HSE06 predicts that BaB2Se4 (space group Cc, monoclinic) has a calculated minimum direct energy gap of 3.04 eV and a calculated Eg^SOC of 2.90 eV. r2SCAN predicts that Sc3N2Se (space group P6_3/mmc, hexagonal) has an enthalpy of formation of -2.00 eV/atom. r2SCAN gives EuGdAl3O7 (space group P21) a conduction-band effective mass of 0.77 m_e. r²SCAN+rVV10 gives Ba2MnGaTe5 (space group Cmc21) a 4p orbital population per Ga atom (occupied states) of 1.9, a 5s orbital population per Te atom (occupied states) of 1.8, a DOS-weighted average of E − EF over occupied Te 5s states of -10.49 eV, a 5p orbital population per Te atom (occupied states) of 4.8 and a DOS-weighted average of E − EF over occupied Te 5p states of -1.93 eV.